First-principles data

r²SCAN predicts that ScTiFeCo in F-43m has a magnetization M of 0.00 μB per atom.
r2SCAN+U shifted to the HSE06 gap predicts that K2Mn(OH)6 in R-3 has a threshold energy for direct absorption of 1 per micrometer of 4.74 eV, a calculated absorption onset relative to the band gap of 0.13 eV, a threshold energy for direct absorption of 10 per micrometer of 4.86 eV, a direct absorption coefficient at 589 nm of 0.00 per μm and an ideal solar conversion efficiency of a 0.5 micron thick PV cell without phonon-assisted absorption of 0.0 %.
r2SCAN+U predicts that Sr2Ni(BO3)2 in C2/m has a bulk elastic modulus of 114 GPa.
r²SCAN gives a (001) slab of zeta-FeZn13 (outermost layer a half-occupied layer of Zn, subsurface Zn and 2 Zn) a surface formation energy of 1.13 J/m^2.
r2SCAN with HSE06 band edges gives V_P in BaPt2P3 in P2_1/c (lattice site 4e (0.07, 0.12, 0.57), growth environment where the defect forms most readily) (remark: further charges may be stable) a defect formation energy at the valence band maximum (q = +3) of 1.11 eV and a defect formation energy at the valence band maximum (q = +1) of 1.53 eV.
r²SCAN predicts that SrCu2O4 in I4_1/a (for T = 300 K) has a third- to second-order force ratio F_3/F_2 in percent at classical thermal displacements of 16, a 100 × τ_4ph⁻¹/τ_total⁻¹ for heat-carrying modes of 4 and a wave-like tunneling share of κ_L in percent of 2.
r2SCAN+U gives Tutton salt Cs2Ni(SO4)2·6H2O a calculated direct-gap volume deformation potential a_V of -5.08 eV, a relative change in magnetic moment per unit volumetric strain, (dM/M)/(dV/V) of -0.03 and a bulk modulus B of 28.1 GPa.
WC predicts that Sc3Ru3Ge2Si in P-62m has a density of states within about 0.2 eV of the Fermi energy of 0.305 states/eV per atom.